{"compound": "HfV2N3", "space_group": "P21/m", "method": "PBEsol+DMFT", "Sommerfeld coefficient γ [mJ/(mol K²)]": 11.964}
{"compound": "BaNi2Ga5", "space_group": "Immm, no. 71", "method": "PBEsol+DMFT", "Sommerfeld coefficient γ [mJ/(mol K²)]": 6.336}